r²SCAN gives YGaN2 (space group No. 115) (-1% biaxial strain in the (001) plane) a volume of 14.6 Å³ per atom.
Boltzmann equation in PET-MAD, on a structure that the potential relaxed and DFT didn't gives Cs2Na2TiTe4 (space group No. 132) (temperature: 300) a mean lattice thermal conductivity at 300 K by the Boltzmann equation in a learned potential of 0.20 W/(m K), a lattice thermal conductivity in its best direction at 300 K by the Boltzmann equation in a learned potential of 0.22 W/(m K), a lattice thermal conductivity in its worst direction at 300 K by the Boltzmann equation in a learned potential of 0.15 W/(m K), a ratio of the best direction's lattice thermal conductivity to the worst's at 300 K by the Boltzmann equation in a learned potential of 1.43, a mean lattice thermal conductivity with one isotope of each element at 300 K by the Boltzmann equation in a learned potential of 0.20 W/(m K) and a mean width of the phonons, as a share of their frequency, at 300 K by the Boltzmann equation in a learned potential of 6.9 %.
r²SCAN gives YPd2Si (space group No. 62) a net moment of 0.00 μB per atom.
HSE06+D3 predicts that Al2TeSe2 (space group No. 44) has an energy of formation of -0.77 eV per atom.